DFT results

At the PBEsol+DMFT level, Nb2CrCo (space group P4/mmm, no. 123) shows an electronic specific-heat coefficient γ of 13.148 mJ/(mol K²).
According to PBEsol+DMFT, Hf2VSe4Te2 (space group P3m1, no. 156) (remark: doubtful: the k-mesh, or the interpolation on it, may be too coarse) has an electronic specific-heat coefficient γ of 44.118 mJ/(mol K²).